DFT results

PbZrN2 (R-3m)
functional: PBEsol
unit-cell volume (hexagonal axes, Z = 3): 173.9 Å³

Cd2HgZn2S5 (Cm)
functional: PET-MAD-S 1.6 (machine-learned potential)
unit-cell volume: 459.7 Å³
number of formula units Z: 2

L10 PtZn (P4/mmm)
functional: LDA
unit-cell volume: 27.05 Å³
number of formula units Z: 1

rutile SnO2 (P42/mnm)
functional: HSE06
unit-cell volume: 72.33 Å³
number of atoms in the cell: 6

Al6C3TeS2 (C2)
functional: PET-OMat-S (machine-learned potential)
unit-cell volume: 399.3 Å³
number of atoms in the cell: 24

aphthitalite (tripotassium sodium disulfate)
functional: r2SCAN
unit-cell volume (14 atoms): 202.3 Å³

TaRh2Cu (Pmmm)
functional: HSE06
unit-cell volume: 57.10 Å³
number of formula units Z: 1

Cs2ErInBr6 (Fm-3m)
functional: r2SCAN+rVV10
unit-cell volume (40 atoms): 1584 Å³
volume per atom: 39.61 Å³

Sr2Sn4Te5S (C2/m)
functional: HSE06
unit-cell volume (24 atoms): 783.8 Å³

MnPt2Al (P4/mmm)
functional: r2SCAN
remark: not the ground state
unit-cell volume (Z = 1): 58.51 Å³

Mg2PdIn2 (I4mm)
functional: r2SCAN+rVV10
unit-cell volume: 199.0 Å³
number of atoms in the cell: 10

CaMg4Y (F-43m)
functional: PBEsol
unit-cell volume (24 atoms): 630.9 Å³

TaNbVW9 (Imm2)
functional: PET-MAD-S 1.6 (machine-learned potential)
unit-cell volume (24 atoms): 385.3 Å³
volume per atom: 16.05 Å³

V7Co (Im-3m)
functional: HSE06
unit-cell volume (Z = 2): 199.6 Å³

LiEuAs (Pnma)
functional: r2SCAN+rVV10
unit-cell volume: 257.9 Å³
number of formula units Z: 4

Cd2MoWO8 (I-4)
functional: PBEsol
unit-cell volume: 296.4 Å³
number of atoms in the cell: 24
volume per atom: 12.35 Å³